PBEsol gives Ti$_3$TaNb$_2$W$_3$Al$_3$ in No. 44 a unit cell volume of 386.0 Å³ and a number of formula units Z of 2.

r2SCAN+rVV10 gives HfAlS in No. 129 a conventional cell volume (6 atoms) of 105.8 Å³.

MACE-MPA-0+D3(BJ) (machine-learned potential) predicts that BaCa$_2$SnO in No. 123 has a volume of the conventional unit cell (Z = 1) of 128.7 Å³.

LDA predicts that AsSbSe$_2$Te in No. 160 has a conventional cell volume (hexagonal axes) of 371.9 Å³, a number of atoms in the cell of 15 and a volume per atom of 24.79 Å³.

r²SCAN gives PdIn$_2$F$_5$ in No. 123 a conventional cell volume of 149.4 Å³ and a number of formula units Z of 1.

r2SCAN+rVV10 gives ScZnIn$_2$ in No. 63 a cell volume of 322.2 Å³, a number of formula units Z of 4 and a volume per atom of 20.14 Å³.

r2SCAN+SOC predicts that Mg$_4$IrRhGe$_2$ in No. 187 has a volume of the unit cell of 138.3 Å³ and a number of formula units Z of 1.

r2SCAN+rVV10 gives Mg$_3$NiSbTe$_2$ in No. 160 a unit cell volume (hexagonal axes) of 479.2 Å³, a number of formula units Z of 3 and a volume per atom of 22.82 Å³.

HSE06 gives NaLuO$_2$ in No. 160 a volume of the unit cell (hexagonal axes) of 480.6 Å³ and a number of atoms in the cell of 36.

LDA predicts that Sr2ZnPBi in P21/m has a volume of the unit cell (Z = 2) of 288.7 Å³.

r²SCAN gives Ba$_2$CrNbO$_6$ in No. 225 (remark: not the ground state) a unit cell volume (40 atoms) of 522.4 Å³.

r²SCAN predicts that rock-salt CdTe in Fm-3m has a cell volume (8 atoms) of 223.6 Å³.

WC predicts that Ir in No. 227 has a volume of the unit cell of 366.3 Å³ and a number of atoms in the cell of 24.

r²SCAN gives ReOs$_3$Si$_4$ in No. 146 a cell volume (hexagonal axes, 24 atoms) of 322.3 Å³.

PBE gives Hf$_3$Zr$_2$C$_5$ in No. 166 a volume of the conventional unit cell (hexagonal axes) of 377.6 Å³, a number of formula units Z of 3 and a volume per atom of 12.59 Å³.

PBEsol gives ordered Hf$_{1.5}$Ti$_{0.5}$AlC in No. 164 a unit cell volume of 250.2 Å³ and a number of atoms in the cell of 16.